First-principles data

With DFT (PBEsol), we obtain for AgCu2AsTe4 in I-42m a volume of the conventional unit cell of 435.8 Å³ and a number of atoms in the cell of 16.
Calculations on KZr2(PO4)3 in R-3c with DFT (r2SCAN) yield a unit cell volume (hexagonal axes, Z = 6) of 1601 Å³.
Calculations on Li2CaGd4Mg4Si4O16F8 in I4122 with hybrid DFT (HSE06) yield a unit-cell volume of 1830 Å³, a number of formula units Z of 4 and a volume per atom of 11.73 Å³.
Calculations on La2TcO4 (lanthanum technetium oxide) in I4/mmm with r2SCAN+rVV10 yield a cell volume V (14 atoms) of 209.9 Å³ and a volume per atom of 14.99 Å³.